Calculated properties

Li6NBr3 in Ibca by DFT (r2SCAN) → electron mass parallel to the b-axis 0.40 m_0, electron effective mass along a 0.40 m_0, electron effective mass along the c axis 0.42 m_0
CuUBr6 in C2 by r²SCAN+rVV10 → electron effective mass me* at 11° from the (001) normal 4.3 m_0, electron mass parallel to the b-axis 7.4 m_0, electron effective mass in a direction tilted 11 degrees from the a axis 21 m_0